PET-OMat-S (machine-learned potential) gives Ni2Ge3 (C2/c) a volume of the conventional unit cell of 315.8 Å³ and a number of atoms in the cell of 20.
r²SCAN+rVV10 gives LiBr₃·2H₂O (#1) a volume of the unit cell of 166.2 Å³ and a number of atoms in the cell of 10.
DFT-LDA gives HfSnO4 (Pmn21) a cell volume (Z = 2) of 145.6 Å³.
DFT (PBE) gives Sc3Si (Cmcm) a cell volume of 349.1 Å³ and a number of atoms in the cell of 16.